Simulation summary

Ge3 O8 Zn2 (space group P4_332), Ge–Zn antisite pair, charge: 0 | DFT-r2SCAN | energy to exchange two nearby atoms 2.02 eV
N3 O1 Ti4 (space group Pm-3m), N–O antisite pair, charge: 0 | DFT-r2SCAN | energy to exchange two nearby atoms -0.78 eV
η2-CuAl (space group C2/m), Al–Cu antisite pair, charge: 0 | DFT-r2SCAN | energy to exchange two nearby atoms 0.70 eV
B6 Co20 Mn3 (space group Fm-3m), Co–Mn antisite pair, charge: 0 | DFT-r2SCAN | energy to exchange two nearby atoms 0.04 eV